Simulation summary

* disilicon dinitride oxide in Cmc21, V(O)-H(i): HSE binding energy (positive if they attract) (v_O(0) + H_i(-1) → v_O–H_i(-1)) 0.96 eV, binding energy (positive if they attract) (v_O(-1) + H_i(-1) → v_O–H_i(-2)) 0.24 eV
* 4Hb-TaSe2 in P63/mmc: optB88-vdW density 8.42 g/cm³, energy above competing phases -64 meV/atom, states at Fermi level 0.63 per eV per atom; vs expt.: TaSe2 (α): density 8.6 g/cm³
* K2Sn2Se5O in P1: r²SCAN lowest optical phonon at the zone centre (negative if imaginary) 42.58 cm⁻¹, mean electronic relative permittivity 5.184, long-wavelength refractive index (mean over directions) 2.277
* monoclinic V2O5 (001)/cubic MgS (100): r²SCAN+rVV10 work of separation 0.51 J/m², shortest distance across 2.05 Å, interface dipole 1.59 eV
* Ba2FeO4 in P21/c, (010) slab: r²SCAN surface energy 0.71 J/m2
* LaSc2Rh9 in C2/m, (100) slab, t_film = 8.4 Å: r²SCAN (remark: doubtful: it includes the strain energy of another functional's geometry) surface energy 1.90 J/m2
* CaLa3N4 in Pm-3m: HSE calculated band gap 0.00 eV
* Li2TiTeO6 in R3, Mn substituting for Li (3-fold site), 1 in 8: GGA-PBEsol substitution energy 2.32 eV
* TlCeS2 in R-3m: r²SCAN+rVV10 electron density of states mass 10 m_e, effective density of conduction states at 300 K 8.1e+20 per cm³, distance to the next conduction band of its spin 0.00 eV, distance to the conduction bottom of the other spin 0.38 eV, hole mass 31 m_e, hole density of states mass 20 m_e
* calcium tetraboride in P4/mbm: r²SCAN mean Bader charge (Ca) 1.45 e, mean Bader charge (B) -0.36 e
* Zr2Ti2BiAs in I4mm: r²SCAN field gradient Vzz (Ti) -3.30 ×10²¹ V/m², field gradient's asymmetry (Ti) 0.29, quadrupole coupling size (Ti) 19.7 MHz, highest NQR line (Ti) 4.19 MHz, field gradient Vzz (Bi) 12.9 ×10²¹ V/m², field gradient's asymmetry (Bi) 0.03
* Nb14PdPt in Cmmm: r²SCAN unscreened plasma energy of free electrons 5.11 eV, least unscreened plasma energy over polarisations 4.37 eV, lowest plasmon 11.32 eV, plasmonic quality −ε1/ε2 at 633 nm 0.44, sunlight absorbed by an opaque piece 30 %, daylight through a 10 nm film 18 %
* Be2(BO3)I in R-3c: r²SCAN electron mass (in the ab plane) 1.3 m_e, electron mass (along c) 2.1 m_e
* PrAsS in Pnma: HSE undoped Seebeck coefficient (600 K) -32 μV/K, undoped Seebeck coefficient (900 K) -38 μV/K
* Hg2ZnS3 in Cmc21: r²SCAN + SOC (remark: The undoped crystal's own electrons and holes change the coefficient by 10 μV/K or more up to 10¹⁸ per cm³ at 600 K and up to 10¹⁹ at 900 K, and the second set's often at heavier doping and lower temperature too. Those values, of which some even have their sign reversed, hang on the gap, and on giving electrons and holes the same relaxation time. r2SCAN usually makes a gap too narrow. HSE06 gives these bands a gap of 1.25 eV) undoped Seebeck coefficient (a, 600 K) -403 μV/K, undoped Seebeck coefficient (a, 900 K) -265 μV/K, undoped Seebeck coefficient (b, 600 K) -415 μV/K, undoped Seebeck coefficient (b, 900 K) -267 μV/K, undoped Seebeck coefficient (c, 600 K) -450 μV/K, undoped Seebeck coefficient (c, 900 K) -291 μV/K
* BaTe2F10 in C2/c: r²SCAN+rVV10 elastic constant (C46) 4.9 GPa
* InGa5As6 in Pmm2: GGA-PBEsol lowest optical phonon at the zone centre (negative if imaginary) 46.97 cm⁻¹, mean lattice thermal conductivity at 300 K 18.53 W/(m K), mean lattice thermal conductivity at 300 K with a single isotope of each element 18.68 W/(m K)
* MgTaPt6 in P4/mmm: EAM (force field) shear modulus (Hill average) 29.46 GPa, Young's modulus (Hill average) 83.87 GPa, elastic constant C11 195.9 GPa, elastic constant C12 175.1 GPa, elastic constant C13 173.1 GPa, elastic constant C33 205.1 GPa
* Nd7O5(SeO3)4Cl3 in P-1: r²SCAN shifted to the HSE06 gap refractive index at long wavelengths 1.90, electronic permittivity 3.62, refractive index at 589 nm 1.94, birefringence at long wavelengths 0.083, birefringence at 589 nm 0.089, Abbe number 40
* cubic CdS (100)/orthorhombic Sb2S3 (100): r²SCAN+rVV10 work of separation 0.31 J/m², shortest distance across 2.68 Å, interface dipole 0.42 eV
* K3GeO3(NH2) in P-1: r²SCAN vibrational free energy (50 K) 106 meV/atom, vibrational free energy (100 K) 103 meV/atom, vibrational free energy (200 K) 91 meV/atom, vibrational free energy (298 K) 71 meV/atom, vibrational free energy (600 K) -23 meV/atom, vibrational free energy (1000 K) -198 meV/atom
* CaPdAu in Imma: r²SCAN elastic constant (C44) 52.1 GPa, elastic constant (C55) 48.8 GPa, elastic constant (C66) 28.6 GPa
* FrLa2F7 in Cmmm: r²SCAN + SOC r2SCAN gap with the coupling 6.83 eV
* Sr2FeNbO6 in I4/m: r²SCAN+U and HSE06 static dielectric constant 46.0; vs expt.: SrFe0.5Nb0.5O3 (alloy): static permittivity 45 (ceramic, microwave frequency)